Calculated properties

r2SCAN+rVV10 run on Sc6GeS3 (P21/m) finished: unit cell volume = 393.0 Å³, number of atoms in the cell = 20
DFT (LDA) run on Cu3PTe4 (P-43m) finished: conventional cell volume = 200.2 Å³, number of atoms in the cell = 8, volume per atom = 25.03 Å³
r2SCAN+SOC run on Ta8V (I4/mmm) finished: volume of the conventional unit cell (Z = 2) = 316.1 Å³, volume per atom = 17.56 Å³
DFT-r2SCAN run on Ir3Co3Mo4 (P3m1) finished: conventional cell volume = 140.1 Å³, number of atoms in the cell = 10
PET-OMat-S (machine-learned potential) run on HfCuSrO4 (I4mm) finished: cell volume V = 176.9 Å³, number of formula units Z = 2, volume per atom = 12.63 Å³
r2SCAN+rVV10 run on C3H4LiN7O (P-1) finished: volume of the unit cell (Z = 2) = 307.5 Å³
DFT-PBEsol run on CuNi3In2 (P-6m2) finished: unit-cell volume = 92.20 Å³, number of atoms in the cell = 6
MACE-MPA-0 (machine-learned potential) run on Al2SbP (R3m) finished: unit cell volume (hexagonal axes) = 296.6 Å³, number of formula units Z = 3
MACE-MPA-0 (machine-learned potential) run on NiW4MoTa6 (Imm2) finished: unit cell volume = 400.6 Å³, number of atoms in the cell = 24, volume per atom = 16.69 Å³
DFT-PBEsol run on ordered ZnTe0.25S0.75 (P-43m) finished: cell volume (8 atoms) = 170.1 Å³, volume per atom = 21.27 Å³
DFT-PBE run on ε-TiH2 (I4/mmm) finished: volume of the unit cell (6 atoms) = 43.06 Å³, volume per atom = 7.177 Å³
DFT-HSE06 run on Mn2ZnAs2 (P-3m1) finished: cell volume V = 102.0 Å³, number of atoms in the cell = 5